First-principles data

FrGaS2 in C2/c / r2SCAN+rVV10 / 4s orbital population per Ga atom (occupied states) 0.9 / band center ε_4s − E_VBM of occupied Ga states -6.80 eV / 4p orbital population per Ga atom (occupied states) 1.7 / 3p orbital population per S atom (occupied states) 4.8 / band center ε_3p − E_VBM of occupied S states -1.46 eV
CuZnP2O7 in P21/c / r2SCAN+U / 3d orbital population per Cu atom (occupied states) 9.2 / band center ε_3d − E_VBM of occupied Cu states -3.13 eV / 3d orbital population per Zn atom (occupied states) 10 / band center ε_3d − E_VBM of occupied Zn states -3.84 eV / 3p orbital population per P atom (occupied states) 1.1 / band center ε_3p − E_VBM of occupied P states -5.66 eV
AgBiMo4O14 in I4 / r²SCAN / 4d orbital population per Ag atom (occupied states) 9.9 / band center ε_4d − E_VBM of occupied Ag states -0.74 eV / 6s orbital population per Bi atom (occupied states) 1.8 / band center ε_6s − E_VBM of occupied Bi states -8.07 eV / 6p orbital population per Bi atom (occupied states) 1.1 / band center ε_6p − E_VBM of occupied Bi states -5.01 eV
CaBi2TcO6 in P2_1/c / r²SCAN / 6s orbital population per Bi atom (occupied states) 1.8 / band center ε_6s − E_VBM of occupied Bi states -9.28 eV / 6p orbital population per Bi atom (occupied states) 1.4 / band center ε_6p − E_VBM of occupied Bi states -4.68 eV / 4d orbital population per Tc atom (occupied states) 4.8 / band center ε_4d − E_VBM of occupied Tc states -3.32 eV
InGaAl2Cl8 in P-3m1 / r2SCAN+rVV10 / 3p orbital population per Al atom (occupied states) 1.4 / 3p orbital population per Cl atom (occupied states) 5.5 / band center ε_3p − E_VBM of occupied Cl states -2.32 eV
Sc2Rh5SnSi2 in P4/mbm / r²SCAN / 3d orbital population per Sc atom (occupied states) 1.7 / mean energy of the filled scandium 3d states measured from the Fermi level -2.86 eV / 4d orbital population per Rh atom (occupied states) 8.4 / mean energy of the filled rhodium 4d states measured from the Fermi level -3.27 eV / 5s orbital population per Sn atom (occupied states) 1.3 / mean energy of the filled tin 5s states measured from the Fermi level -8.54 eV
Y3Ru2Zn9 in Immm / r²SCAN / 4d orbital population per Y atom (occupied states) 2.6 / mean energy of the filled yttrium 4d states measured from the Fermi level -2.23 eV / 4d orbital population per Ru atom (occupied states) 7.9 / mean energy of the filled ruthenium 4d states measured from the Fermi level -1.85 eV / 3d orbital population per Zn atom (occupied states) 9.9 / mean energy of the filled zinc 3d states measured from the Fermi level -7.38 eV
Ba5PtAg2O in Cmc21 / r²SCAN / 5p orbital population per Ba atom (occupied states) 5.9 / mean energy of the filled barium 5p states measured from the Fermi level -14.13 eV / 5d orbital population per Pt atom (occupied states) 9.5 / mean energy of the filled platinum 5d states measured from the Fermi level -2.97 eV / 4d orbital population per Ag atom (occupied states) 9.9 / mean energy of the filled silver 4d states measured from the Fermi level -4.83 eV